## Rb₂CdCl₂Br₂ (space group I4/mmm)
PET-OMat-S+D3(BJ) (machine-learned potential) results
cell volume V: 466.3 Å³
number of formula units Z: 2

## Cu₂ZnGeSeS₃ (space group Cm)
r2SCAN results
volume of the conventional unit cell (16 atoms): 308.5 Å³

## rock-salt indium mononitride
PBEsol results
unit-cell volume: 100.7 Å³
number of atoms in the cell: 8
volume per atom: 12.59 Å³

## sulvanite-type copper vanadium telluride
r2SCAN+rVV10 results
volume of the unit cell (Z = 1): 199.8 Å³

## cubic trivanadium silicide
revPBE results
cell volume V: 105.4 Å³
number of formula units Z: 2

## TiSi₄C₅ (space group P3m1)
PBEsol results
volume of the unit cell: 108.3 Å³
number of atoms in the cell: 10

## Lu₂NiIn₂Sn₄ intermetallic (space group Cmmm)
PBEsol results
conventional cell volume (Z = 2): 406.3 Å³

## CuBeSi₃As₅ (space group P1)
r2SCAN results
unit-cell volume (10 atoms): 198.7 Å³